Task: estimate the rVV10 result for SrSiSn3 (Fmm2) (remark: doubtful: it includes the strain energy of another functional's geometry).
Answer: E_f -0.1 eV atom⁻¹

Q: What does r2SCAN + spin-orbit coupling give for CaB2C2 (I4/mcm, tetragonal) (remark: The undoped crystal's own electrons and holes change the coefficient by 10 μV/K or more up to 10¹⁸ per cm³ at 600 K and up to 10¹⁹ at 900 K, and the second set's often at heavier doping and lower temperature too. Those values hang on the gap, and on giving electrons and holes the same relaxation time. r2SCAN usually makes a gap too narrow. HSE06 gives these bands a gap of 0.98 eV)?
A: The undoped a-axis Seebeck coefficient at 600 K is 85 μV K⁻¹, the undoped a-axis Seebeck coefficient at 900 K is 38 μV K⁻¹, the undoped c-axis Seebeck coefficient at 600 K is -95 μV K⁻¹ and the undoped c-axis Seebeck coefficient at 900 K is -85 μV K⁻¹.

Q: What does HSE06 hybrid DFT give for Cs2LiScCl6 (Fm-3m, cubic)?
A: The computed minimum direct energy gap is 5.38 eV and the computed band gap in the presence of spin-orbit coupling is 5.35 eV.

Task: estimate the r2SCAN meta-GGA result for B4 MgSe.
Answer: cell parameter a 4.216 Å, lattice constant c 6.805 Å, ρ 3.274 g/cc, average nearest-neighbor distance 2.570 Å and mean separation ⟨d⟩ between magnesium and its 4 closest neighbors 2.572 Å
As measured, MgSe (P63mc) has a = 4.145, c = 6.723 Å (hexagonal). As measured, MgSe (rock salt, Fm-3m) has a density of 4.2 g/cm³.